CrPd5Se (space group P4/mmm)
functional: r2SCAN meta-GGA
energy above hull: 45 meV/atom
cohesive energy: 3.98 eV/atom
states at Fermi level: 0.81 per eV per atom
unenhanced Sommerfeld coefficient: 13.37 mJ/(mol K²)
density: 9.88 g/cm³

CaIn (space group Cmmm)
functional: r2SCAN meta-GGA
energy above hull: 0.0 meV/atom
cohesive energy: 2.82 eV/atom
states at Fermi level: 0.39 per eV per atom
unenhanced Sommerfeld coefficient: 1.86 mJ/(mol K²)
density: 4.56 g/cm³

monoclinic InCrTe₄ (space group C2/m, monoclinic)
functional: r2SCAN+rVV10
energy above hull: 98 meV/atom
cohesive energy: 3.01 eV/atom
states at Fermi level: 0.54 per eV per atom
unenhanced Sommerfeld coefficient: 7.68 mJ/(mol K²)
density: 6.67 g/cm³
formation energy with spin-orbit coupling: -0.279 eV/atom

cubic La₂ZnSn (space group Fm3̄m, cubic)
functional: r2SCAN meta-GGA
energy above hull: 101 meV/atom
cohesive energy: 3.75 eV/atom
states at Fermi level: 0.62 per eV per atom
unenhanced Sommerfeld coefficient: 5.84 mJ/(mol K²)
density: 6.63 g/cm³
formation energy with spin-orbit coupling: -0.599 eV/atom